Simulation summary

r2SCAN+rVV10 run on hexagonal Ca3In3SnBi2 [P-62m] finished: In 5s orbital occupancy per atom = 1.5, E_F-referenced center of mass of the occupied In 5s partial DOS = -5.08 eV, In 5p orbital occupancy per atom = 2.1, Sn 5s orbital occupancy per atom = 1.4, E_F-referenced center of mass of the occupied Sn 5s partial DOS = -7.72 eV, Sn 5p orbital occupancy per atom = 2.9
DFT (r2SCAN) run on Ba3Pd4In2 [C2/m] finished: distance between the nearest palladium and indium atoms = 2.71 Å, distance between the nearest barium and palladium atoms = 3.26 Å
r2SCAN+rVV10 run on monoclinic TiGeTe6 [C2/m], (40-1) slab finished: surface energy γ = 0.18 J/m2
r2SCAN+rVV10+SOC run on monoclinic Cu2CdGeS2Se2 [C2] finished: formation energy per atom = -0.48 eV/atom